DFT results

At the HSE06, as a correction to r2SCAN+rVV10 level, the (110) ordered Cd0.75Zn0.25Te surface (I-42m) shows a HSE06 ionization potential of the most stable surface of 5.69 eV and a surface EA (HSE06) of 3.86 eV.
According to r2SCAN+rVV10, anti-Th3P4-type La4Sb3 has a size of the Sb NMR quadrupolar coupling CQ of 87.6 MHz and a highest Sb NQR frequency of 26.3 MHz.
At the r2SCAN level, Ca3CuIn3Sn2 (P-62m) shows an EFG Vzz (Sn) of -22.6 ×10²¹ V/m² and a Sn-site field-gradient asymmetry parameter of 0.00.
At the r2SCAN level, ZrAgZn (P6_3/mmc) shows an average QTAIM charge of Zr of 1.19 e, an average QTAIM charge of Ag of -0.89 e and an average QTAIM charge of Zn of -0.30 e.
According to HSE06, CdHgZn2S4 (Fmm2) has a calculated energy gap of 2.05 eV.
According to r2SCAN, Nb on Ti's site next to Y on Ti's site in anatase TiO2 (I41/amd) (remark: the host may rearrange around Nb_Ti–Y_Ti(+2)) has a charge-state transition level (2+/+) referenced to the VBM of 0.09 eV.
At the r2SCAN level, CeZnGe (P6_3/mmc) shows a worst-axis resistivity scaling figure of merit ρ0 × λ of 348 ×10⁻¹⁶ Ω m².
At the r2SCAN+rVV10 level, Cu2As4S3Cl2 (P21/m) shows an electron occupation of the 3p subshell per chlorine atom of 5.6 and an occupied Cl 3p band center relative to the valence band maximum of -3.23 eV.
According to r2SCAN+rVV10, non-crystalline Si-La-Zr-O (cation ratio Si:La:Zr = 50:39:11) (remark: a learned potential made the glass; this method failed its lab check; its conductivities tend to be low) has an Allen-Feldman thermal conductivity at 100 K of 0.361 W/(m·K), an Allen-Feldman thermal conductivity at 150 K of 0.470 W/(m·K), an Allen-Feldman thermal conductivity at 200 K of 0.543 W/(m·K), an Allen-Feldman thermal conductivity at 250 K of 0.594 W/(m·K), an Allen-Feldman thermal conductivity at 400 K of 0.684 W/(m·K) and an Allen-Feldman thermal conductivity at 500 K of 0.715 W/(m·K).
According to r2SCAN, Ag5In3 (Cmmm) has an electron occupation of the 4d subshell per silver atom of 9.8, a centre of gravity of the occupied Ag 4d states with respect to the Fermi energy of -5.23 eV, an electron occupation of the 5s subshell per indium atom of 1.3, a centre of gravity of the occupied In 5s states with respect to the Fermi energy of -5.83 eV, an electron occupation of the 5p subshell per indium atom of 2.4 and a centre of gravity of the occupied In 5p states with respect to the Fermi energy of -3.49 eV.
At the r2SCAN+rVV10 level, rhombohedral MgCN2(11-20) covered by trigonal GeO2(10-10), coincidence cell 2 shows a shortest nearest-neighbour distance across the interface of 1.85 angstrom.
At the HSE06, of the electrons alone, at long wavelengths level, Bi3NbO7 (C222_1) shows a n_max − n_min of 0.057 and a refractive index n of 2.416.
At the HISS+SOC level, Zr2PtCo3Si4 (P-4m2) shows a mean atomic volume of 13.5 Å³ per atom.
At the MS-B86bl level, RuPt (P-3m1) shows a heat of formation of 0.00 eV atom⁻¹.
At the r2SCAN level, Sr2Ag5Zn5 (Pmmm) shows a C44 of 28.1 GPa, a C55 of 27.8 GPa and a C66 of 27.4 GPa.
According to r2SCAN, Y2Co3Ni (R-3m) has a d ln M/d ln V of 1.17 and an inverse volume compressibility of 110 GPa.
According to the study of a defect (r2SCAN+rVV10, against HSE06's band edges), S-site P in Cs2HfS4 (Pbca) has a defect formation enthalpy at mid-gap EF under the growth conditions most favourable to the defect of 2.87 eV.
At the r2SCAN level, CuAu-ordered In0.5Ga0.5P (P-4m2) shows a mean atomic volume of 22.9 Å³ per atom.
At the r2SCAN level, In-site Al (next to 3 Co and 3 Cu) in CoCuIn3 (P3m1) (1 in 18) shows a ΔE_sub of -0.56 eV.
According to r2SCAN, PtVO4 (I41md) has a mean atomic volume of 10.3 Å³ per atom.
According to r2SCAN, half-Heusler ErPdSb has a maximum e33 over all directions of 0.38 C/m2, a maximum longitudinal piezoelectric strain constant of 3.5 pC/N, a maximum shear piezoelectric coefficient d of 6.0 pC/N, a hydrostatic piezoelectric strain coefficient (magnitude) of 0.0 pC/N, a highest longitudinal piezoelectric coefficient g of 21.3 mV m/N and a max. coupling kt² of 0.5 %.
At the r2SCAN+rVV10 level, tetragonal zircon BiVO4 shows a heat of formation of -2.15 eV atom⁻¹.
At the r2SCAN+U+rVV10 level, RbAgMn2Br8 (P-3) shows a mean atomic volume of 30.1 Å³ per atom.
According to BEEF-vdW, TiMo2Sb (P4_2/mmc) has a DOS near EF (about ±0.2 eV) of 0.560 states/eV per atom.
According to CHGNet 0.3.0 (machine-learned potential), MoS3 (Imma) (+1% biaxial strain in the (001) plane) has a mean atomic volume of 19.3 Å³ per atom.
According to r2SCAN, CaZnGa6 (P4/mmm) has a calculated energy gap of 0.00 eV.
At the r2SCAN level, Mg2LaTaO6 (R-3) (at 5 GPa) shows a ΔV/V of -2.866 %.
According to r2SCAN+rVV10, RbAgZrSe3 (P2_1/m) has an EFG Vzz (Rb) of -2.43 ×10²¹ V/m², a Rb-site field-gradient asymmetry parameter of 0.59, a size of the Rb NMR quadrupolar coupling CQ of 7.85 MHz, a highest Rb NQR frequency of 4.15 MHz, an EFG Vzz (Ag) of 0.89 ×10²¹ V/m² and an Ag-site field-gradient asymmetry parameter of 0.90.
At the r2SCAN level, diffusion of Hf-site Y via Hf vacancies in monoclinic HfO2 (net charge -5) (remark: The guest and the vacancy have formal charges of one sign, so they may repel, and be kept together only by the definition; this method missed its lab check) shows a [0 0 1] migration barrier of 2.60 eV.
According to r2SCAN, ordered Sr0.2Ca0.8S (C2/m) has a heat of formation of -2.45 eV atom⁻¹.
According to r2SCAN, Al3Sn(BO3)4 (R32) has a one-dimensional rms displacement of Al atoms at 0 K of 0.042 angstrom, a one-dimensional rms displacement of Sn atoms at 0 K of 0.036 angstrom, a one-dimensional rms displacement of B atoms at 0 K of 0.050 angstrom and a one-dimensional rms displacement of O atoms at 0 K of 0.052 angstrom.
According to r2SCAN, Cr2VSe4 (C2/m) has a one-dimensional rms displacement of Cr atoms at 0 K of 0.043 angstrom, a one-dimensional rms displacement of V atoms at 0 K of 0.045 angstrom and a one-dimensional rms displacement of Se atoms at 0 K of 0.040 angstrom.